Calculated properties

With r2SCAN+rVV10, we obtain for a hexagonal WB2 (0001)/B1 NdTe (100) junction a work of separation of 2.25 J/m², a shortest distance across of 2.61 Å and a contact potential of 3.31 eV.
Calculations on Pna21 BeSiN2(010) on Fd-3m Ge(111) with r2SCAN+rVV10 yield a work of separation of 1.31 J/m², a shortest distance across of 1.96 Å and an interface dipole of 0.26 eV.
Calculations on a face-centered cubic Al (100)/hexagonal Tm (10-11) junction, coincidence cell 3 with r2SCAN+rVV10 yield a work of separation of 2.64 J/m², a shortest distance across of 2.82 Å and a contact potential of 0.971 eV.
Calculations on R-3m AgInO2(01-12) on Fm-3m PbS(100) with r2SCAN+rVV10 yield a work of separation of 0.697 J/m², a shortest distance across of 2.40 Å and an interface dipole of 0.394 eV.
Calculations on P-31m Ta2N(10-10) on Fd-3m HfMo2(110), fit 2 with r2SCAN+rVV10 yield a work of separation of 4.59 J/m², a shortest distance across of 2.06 Å and a contact potential of 0.146 eV.
Calculations on a monoclinic LuTaO4 (010)/orthorhombic SiSe2 (110) junction with r2SCAN+rVV10 yield a work of separation of 0.19 J/m², a shortest distance across of 2.88 Å and an interface dipole of 0.43 eV.
Calculations on the Sn (100)–Sn-terminated Ti2SnC (0001) interface with r2SCAN+rVV10 yield a work of separation of 1.27 J/m², a work of adhesion (at most twice the metal's surface energy) of 1.19 J/m², a contact angle of 0 degrees and a spacing of 2.84 Å.
With r2SCAN+rVV10, we obtain for P4/nmm PrOCl(001) on P-4m2 Ga2AsP(100) [zincblende (110)] a work of separation of 0.19 J/m², a shortest distance across of 3.37 Å and an interface dipole of -0.02 eV.
With r2SCAN+rVV10, we obtain for Fm-3m SrF2(111) on P63mc CuI(10-10) a work of separation of 0.372 J/m², a shortest distance across of 2.12 Å and an interface dipole of -0.759 eV.
Calculations on Pna21 MgGeN2(010) on P-62m CaP(10-10) with r2SCAN+rVV10 yield a work of separation of 1.63 J/m², a shortest distance across of 1.69 Å and an interface dipole of 1.45 eV.
With r2SCAN+rVV10, we obtain for P63/mmc NiSb(10-11) on P42/ncm AuBr(001) (remark: this method failed a lab check: work of separation) a work of separation of 0.58 J/m².
Calculations on the NiAl (110)–NaF (110) interface with r2SCAN+rVV10 (remark: this method failed a lab check: a work of adhesion's change between two substrates) yield a work of separation of 0.710 J/m², a work of adhesion (at most twice the metal's surface energy) of 0.710 J/m² and a contact angle of 130 degrees.
Calculations on a rhombohedral NaErS2 (10-14)/cubic VFeSb (110) junction with r2SCAN+rVV10 yield a work of separation of 0.86 J/m², a shortest distance across of 2.37 Å and an interface dipole of -0.92 eV.
Calculations on a tetragonal CuInS2 (110)/cubic LaN (100) junction with r2SCAN+rVV10 yield a work of separation of 1.08 J/m², a shortest distance across of 1.92 Å and an interface dipole of 2.62 eV.
With r2SCAN+rVV10, we obtain for a CaF2-type NiSi2 (110)/tetragonal MgF2 (110) junction (remark: this method failed a lab check: work of separation) a work of separation of 0.35 J/m².
With r2SCAN+rVV10, we obtain for Pm-3m ScRh3(110) on Pmc21 ScAlN2(110) [wurtzite (10-10)] (remark: this method failed a lab check: work of separation) a work of separation of 2.81 J/m².
With r2SCAN+rVV10, we obtain for a cubic SrF2 (111)/orthorhombic SrCaSi (001) junction a work of separation of 0.57 J/m², a shortest distance across of 2.18 Å and an interface dipole of -0.44 eV.
With r2SCAN+rVV10, we obtain for an orthorhombic Au2O3 (110)/hexagonal Si3N4 (10-10) junction a work of separation of 3.25 J/m², a shortest distance across of 1.32 Å and an interface dipole of -0.654 eV.
Calculations on a eulytine-type Bi4Ge3O12 (100)/cubic GaN (100) junction with r2SCAN+rVV10 yield a work of separation of 2.99 J/m² and a shortest distance across of 1.81 Å.
With r2SCAN+rVV10, we obtain for a Cu3Au-type NbIr3 (100)/face-centered cubic Au (100) junction a work of separation of 4.03 J/m², a shortest distance across of 2.72 Å and a contact potential of -0.0903 eV.
Calculations on a cubic LaRu2 (100)/fcc Cu (100) junction, coincidence cell 2 with r2SCAN+rVV10 yield a work of separation of 3.03 J/m², a shortest distance across of 2.50 Å and a contact potential of -0.871 eV.
Calculations on the Sn (100)–YTaO4 (010) interface with r2SCAN+rVV10 (remark: this method failed a lab check: a work of adhesion's change between two substrates) yield a work of separation of 0.39 J/m², a work of adhesion (at most twice the metal's surface energy) of 0.39 J/m² and a contact angle of 110 degrees.
With r2SCAN+rVV10, we obtain for a hexagonal LiO (0001)/tetragonal Cu2CdSiTe4 (103) junction a work of separation of 0.366 J/m², a shortest distance across of 2.77 Å and an interface dipole of -0.694 eV.
Calculations on a pyrochlore-type La2Zr2O7 (110)/tetragonal CsN3 (112) junction with r2SCAN+rVV10 yield a work of separation of 0.515 J/m², a shortest distance across of 2.38 Å and an interface dipole of 0.836 eV.